crystal, symmetry, case, theory, result
KYW2O8, C2/c, "(22-1) surface, ending in O over KWO", r²SCAN, outer atoms move out from slab middle (O) -0.16 Å
intermetallic Ba3Ag4Bi4(011) slab, Immm, "outermost layer Ba, subsurface Ag and Bi", r2SCAN+rVV10, outer atoms move out from slab middle (Ba) 0.04 Å
Pr3NbO4Cl6(10-10) slab, P63/m, "outermost layer Cl, subsurface Cl", r²SCAN, outer atoms move out from slab middle (Cl) -0.07 Å
yttrium indium germanide (Y11In6Ge4), I4/mmm, "(001) facet, outermost layer half a layer of Ge, subsurface 4 Y", r²SCAN, outer atoms move out from slab middle (Ge) -0.23 Å
Co2(OH)3Cl(110) slab, C2/m, "outermost layer half a layer of Co, subsurface H", r2SCAN+U, outer atoms move out from slab middle (Co) -0.11 Å
CaAuAl4Ge2, R-3m, "(10-11) surface, ending in half a plane of Ca over Al", r²SCAN, outer atoms move out from slab middle (Ca) -0.18 Å
niobium silicide (Nb5Si3), I4/mcm, "(001) facet, outermost layer half a layer of Si, subsurface 2 Nb", r²SCAN, outer atoms move out from slab middle (Si) -0.26 Å
intermetallic AuSn(001) slab, P21/m, "outermost layer Au, subsurface Sn", r²SCAN, outer atoms move out from slab middle (Au) -0.11 Å
CeYbSe3, Cmcm, "(011) surface, ending in Se over Se, Se and Ce2Yb2", r2SCAN+rVV10, outer atoms move out from slab middle (Se) -0.22 Å
anatase TiO2(100) slab, I41/amd, "outermost layer TiO2, subsurface TiO2", r²SCAN, outer atoms move out from slab middle (Ti) -0.12 Å
monoclinic HfO2(10-1) slab, P21/c, "outermost layer O, subsurface Hf", r²SCAN, outer atoms move out from slab middle (O) 0.11 Å
yttrium scandium indium selenide (YSc2In3Se6), C2/m, "(001) facet, outermost layer half a layer of In, subsurface 3 Se", r2SCAN+rVV10, outer atoms move out from slab middle (In) -0.39 Å
alpha-Al2O3, R-3c, "(10-11) surface, ending in O over Al, O and Al", r²SCAN, outer atoms move out from slab middle (O) 0.13 Å
Heusler LuPd2In(100) slab, -, "outermost layer half a layer of Pd, subsurface LuIn", r²SCAN, outer atoms move out from slab middle (Pd) -0.25 Å
lanthanum rhodium germanide (LaRh2Ge2), I4/mmm, "(103) facet, outermost layer Rh, subsurface Ge", r²SCAN, outer atoms move out from slab middle (Rh) -0.45 Å
BaAl4Sb2O12(100) slab, I4/m, "outermost layer half a layer of Ba, subsurface 2 O", r²SCAN, outer atoms move out from slab middle (Ba) -0.28 Å
thallium terbium selenide (TlTbSe2), R-3m, "(10-14) facet, outermost layer Se, subsurface TlTb", r2SCAN+rVV10, outer atoms move out from slab middle (Se) -0.04 Å
strontium ruthenium germanide (SrRu2Ge2), I4/mmm, "(101) facet, outermost layer half a layer of Sr, subsurface Ru", r²SCAN, outer atoms move out from slab middle (Sr) -0.17 Å
Sb2Te2S, Pnma, "(011) surface, ending in Te over Sb", r2SCAN+rVV10, outer atoms move out from slab middle (Te) -0.08 Å
LaMgPd2Ge2, P-3m1, "(10-10) surface, ending in half a plane of LaMg over PdGe", r²SCAN, outer atoms move out from slab middle (La) -0.41 Å; outer atoms move out from slab middle (Mg) -0.18 Å
MnGaSn, I4/mmm, "(101) surface, ending in half a plane of Ga over half a plane of Mn, half a plane of Ga and Sn", r²SCAN, outer atoms move out from slab middle (Ga) -0.18 Å
zirconium titanium indium nitride (Zr2TiInN), P4/mmm, "(110) facet, outermost layer half a layer of Zr, subsurface TiInN", r²SCAN, outer atoms move out from slab middle (Zr) -0.30 Å
α-MnMoO4, C2/m, "(010) surface, ending in 2 O (out of 6 O) over Mn, half a plane of Mo, 4 O (out of 6 O) and Mn2Mo2O4", r2SCAN+U, outer atoms move out from slab middle (O) -0.01 Å
Mg(ClO4)2·2H2O(20-1) slab, C2/m, "outermost layer 2 H, subsurface O", r2SCAN+rVV10, outer atoms move out from slab middle (H) -0.50 Å